At the r2SCAN+rVV10 level, RhNiCa2 (space group R3m, No. 160) shows a μ0M of 0.031 T and a degree of spin polarisation at the Fermi energy of -61 %.
At the r2SCAN level, Co5Si2B (space group I4/mcm, No. 140) shows a μ0M of 0.76 T and a degree of spin polarisation at the Fermi energy of -35 %.
At the r2SCAN level, L10 CuNi shows a μ0M of 0.19 T and a degree of spin polarisation at the Fermi energy of -57 %.
According to r2SCAN, FeCoNi4S8 (space group F-43m, No. 216) has a μ0M of 0.13 T and a degree of spin polarisation at the Fermi energy of -64 %.
According to r2SCAN+U, FeZnMg30O32 (space group P4/mmm, No. 123) has a μ0M of 0.078 T.
At the r2SCAN+U level, NiBe4O5 (space group Pmn2_1, No. 31) shows a μ0M of 0.00 T and an energy by which FM order is favored over the best competing order of -63 meV per magnetic atom.
According to r2SCAN, Pt2Co2V (space group Cmcm, No. 63) has a μ0M of 0.40 T and a degree of spin polarisation at the Fermi energy of -50 %.
At the r2SCAN level, Y2Mn2B2C (space group C2/m) shows a μ0M of 0.41 T and a degree of spin polarisation at the Fermi energy of -1 %.